Simulation summary

## Sm3Tl5 (space group Cmcm)
r2SCAN results
elastic stiffness constant C11: 93.1 GPa
elastic stiffness constant C12: 49.0 GPa
elastic stiffness constant C13: 44.0 GPa
elastic stiffness constant C22: 93.7 GPa
elastic stiffness constant C23: 34.3 GPa
elastic stiffness constant C33: 96.9 GPa